DFT (r2SCAN) predicts that InEu (No. 221) has a density of 7.24 g/cm³, an energy above competing phases of 15 meV/atom, a cohesive energy of 2.88 eV/atom and a states at Fermi level of 0.90 per eV per atom.
DFT (r2SCAN) gives Pd5CdP (P4/mmm) a density of 10.35 g/cm³, an energy above competing phases of -32 meV/atom, a cohesive energy of 4.06 eV/atom and a states at Fermi level of 0.30 per eV per atom.
DFT (r2SCAN) predicts that MnYGe (No. 129) has a density of 5.98 g/cm³, a cohesive energy of 4.46 eV/atom and a states at Fermi level of 0.255 per eV per atom.
r2SCAN+rVV10 predicts that BSeBr (No. 6) has a density of 3.57 g/cm³, an energy above competing phases of 71 meV/atom and a cohesive energy of 3.78 eV/atom.
r2SCAN+rVV10 predicts that Ga2CaS4 (No. 82) has a density of 3.24 g/cm³, an energy above competing phases of 56 meV/atom and a cohesive energy of 4.21 eV/atom.
In experiments on VFeO4 (P-1), the density is 3.6 g/cm³. DFT (r2SCAN) predicts that VFeO4 (No. 63) has a density of 3.99 g/cm³, an energy above competing phases of 12 meV/atom and a cohesive energy of 5.60 eV/atom.
In the lab, P4S4 (C2/c) shows a density of 2.26 g/cm³ (α). r2SCAN+rVV10 predicts that α-P4S4 has a density of 2.26 g/cm³, an energy above competing phases of 24 meV/atom and a cohesive energy of 3.47 eV/atom.
DFT (r2SCAN) gives Fe2LuGe2 (No. 139) a density of 8.89 g/cm³, an energy above competing phases of -21 meV/atom, a cohesive energy of 4.70 eV/atom and a states at Fermi level of 0.32 per eV per atom.
DFT (r2SCAN) gives TbTl9 (P2/m) a density of 11.26 g/cm³, an energy above competing phases of 53 meV/atom and a states at Fermi level of 0.49 per eV per atom.
r2SCAN+rVV10 gives Hf2TlSe6 (No. 71) a density of 7.79 g/cm³, an energy above competing phases of 12 meV/atom, a cohesive energy of 4.66 eV/atom and a states at Fermi level of 0.07 per eV per atom.
Experiment gives MoKRb2F6 (Fm-3m) a density of 3.92 g/cm³ (elpasolite, powder). r2SCAN+U predicts that MoKRb2F6 (No. 225) has a density of 3.72 g/cm³ and an energy above competing phases of -43 meV/atom.
DFT (PBE) predicts that CuCs2F4 (No. 64) has a density of 4.55 g/cm³, an energy above competing phases of -35 meV/atom and a cohesive energy of 3.64 eV/atom.